| Crystal | Symmetry | Functional | Result |
|---|---|---|---|
| Ag2BaMg4Zn | R-3m, No. 166 | r2SCAN | E_hull 91 meV/atom; cohesive energy of the solid 2.12 eV per atom; electronic density of states at the Fermi level N(EF) 0.32 per eV per atom; band-structure Sommerfeld coefficient γ_band 6.00 mJ/(mol K²); crystallographic density Dx 4.37 g/cc |
| LaPRu2Sn | P4/nmm, No. 129 | r2SCAN | E_hull 56 meV/atom; cohesive energy of the solid 5.39 eV per atom; electronic density of states at the Fermi level N(EF) 0.70 per eV per atom; band-structure Sommerfeld coefficient γ_band 8.30 mJ/(mol K²); crystallographic density Dx 8.67 g/cc; heat of formation with spin-orbit effects included -0.760 eV per atom |
| Ta12Sn3As | Pmmm | r2SCAN | E_hull 53 meV/atom; cohesive energy of the solid 6.87 eV per atom; electronic density of states at the Fermi level N(EF) 0.99 per eV per atom; band-structure Sommerfeld coefficient γ_band 37.3 mJ/(mol K²); crystallographic density Dx 14.9 g/cc; heat of formation with spin-orbit effects included -0.119 eV per atom |
| Ni12SbTi3 | P4/mmm, No. 123 | r2SCAN | E_hull 20 meV/atom; cohesive energy of the solid 4.89 eV per atom; electronic density of states at the Fermi level N(EF) 0.40 per eV per atom; band-structure Sommerfeld coefficient γ_band 15.2 mJ/(mol K²); crystallographic density Dx 8.61 g/cc; heat of formation with spin-orbit effects included -0.361 eV per atom |
| Mg3Rh4Sn | R-3m, No. 166 | r2SCAN | E_hull 0.0 meV/atom; cohesive energy of the solid 4.39 eV per atom; electronic density of states at the Fermi level N(EF) 0.32 per eV per atom; band-structure Sommerfeld coefficient γ_band 6.00 mJ/(mol K²); crystallographic density Dx 8.27 g/cc; heat of formation with spin-orbit effects included -0.615 eV per atom |
| Y2Ta2C3 | C2/m | r2SCAN | E_hull 28 meV/atom; cohesive energy of the solid 7.30 eV per atom; electronic density of states at the Fermi level N(EF) 0.35 per eV per atom; band-structure Sommerfeld coefficient γ_band 5.88 mJ/(mol K²); crystallographic density Dx 8.72 g/cc; heat of formation with spin-orbit effects included -0.585 eV per atom |
| Ca3LaTe4 | Cmmm, No. 65 | r2SCAN+rVV10 | E_hull 33 meV/atom; cohesive energy of the solid 4.48 eV per atom; electronic density of states at the Fermi level N(EF) 0.29 per eV per atom; band-structure Sommerfeld coefficient γ_band 5.52 mJ/(mol K²); crystallographic density Dx 4.95 g/cc; heat of formation with spin-orbit effects included -1.864 eV per atom |
| YScCuZn | F-43m | r2SCAN | E_hull 39 meV/atom; cohesive energy of the solid 3.67 eV per atom; electronic density of states at the Fermi level N(EF) 0.71 per eV per atom; band-structure Sommerfeld coefficient γ_band 6.68 mJ/(mol K²); crystallographic density Dx 5.52 g/cc |
| Ag2CuIn | I-4m2, No. 119 | r2SCAN | E_hull 73 meV/atom; cohesive energy of the solid 2.98 eV per atom; electronic density of states at the Fermi level N(EF) 0.27 per eV per atom; band-structure Sommerfeld coefficient γ_band 2.52 mJ/(mol K²); crystallographic density Dx 9.69 g/cc |
| SrNi2Ga2 | P4/nmm | r2SCAN | E_hull 62 meV/atom; cohesive energy of the solid 3.74 eV per atom; electronic density of states at the Fermi level N(EF) 0.60 per eV per atom; band-structure Sommerfeld coefficient γ_band 7.05 mJ/(mol K²); crystallographic density Dx 6.50 g/cc |
| Cu2MnTi3S8 | R-3m | r2SCAN | E_hull 0.0 meV/atom; cohesive energy of the solid 4.71 eV per atom; electronic density of states at the Fermi level N(EF) 0.29 per eV per atom; band-structure Sommerfeld coefficient γ_band 9.7 mJ/(mol K²); crystallographic density Dx 3.86 g/cc |
| CoFeO6Sr2 | I4/mmm, No. 139 | r2SCAN+U | E_hull 32 meV/atom; electronic density of states at the Fermi level N(EF) 0.12 per eV per atom; band-structure Sommerfeld coefficient γ_band 2.7 mJ/(mol K²); crystallographic density Dx 5.62 g/cc |